| Formula | Space group | Case | Functional | Result |
|---|---|---|---|---|
| monoclinic NiN₄H₆O₄ | C2/m, #12 | under 6 GPa | HSE06+BSE | energy of the lowest optically active exciton 1.795 eV |
| trigonal RhC₆N₆H₃ | P3̄1m, #162 | constrained to the CoC₆N₆H₃ lattice | HSE06+BSE | energy of the lowest optically active exciton 6.182 eV; refractive index at 589 nm including excitonic effects 1.825 |